First-principles data

[DFT (PBEsol)] Fe8GaN4 (space group I4/m): cell volume V = 240.8 Å³, number of formula units Z = 2, volume per atom = 9.262 Å³
[r2SCAN meta-GGA] LaRhP (space group I41md): unit cell volume = 246.6 Å³, number of atoms in the cell = 12, volume per atom = 20.55 Å³
[r2SCAN meta-GGA] LuCuMgS3 (space group Cmcm): cell volume V = 427.0 Å³, number of atoms in the cell = 24, volume per atom = 17.79 Å³
[r²SCAN+rVV10] NiGa2S4 (space group P-3m1): cell volume = 135.9 Å³, number of atoms in the cell = 7
[PBE+D3(BJ)] W3MoSe8 (space group Imm2): volume of the conventional unit cell = 476.1 Å³, number of formula units Z = 2
[DFT (PBEsol)] Hf2Pb (space group I4/mmm): conventional cell volume (Z = 4) = 268.7 Å³
[MACE-MPA-0 (machine-learned potential)] MgCuO2 (space group P21/m): volume of the unit cell (Z = 4) = 167.3 Å³, volume per atom = 10.46 Å³
[r2SCAN meta-GGA] Ca2Pd3Sb (space group P63/mmc): volume of the conventional unit cell = 240.9 Å³, number of atoms in the cell = 12
[DFT (PBEsol)] spinel CdAl2S4 (space group Fd-3m): volume of the conventional unit cell (56 atoms) = 1078 Å³
[PET-MAD-S 1.6 (machine-learned potential)] Mg2BeCd3Se6 (space group P3m1): volume of the conventional unit cell = 313.1 Å³, number of atoms in the cell = 12
[DFT (PBEsol)] diamond (C): cell volume V = 44.88 Å³, number of atoms in the cell = 8
[r²SCAN+D4] TaXeF7 (space group P1): volume of the unit cell (Z = 1) = 162.9 Å³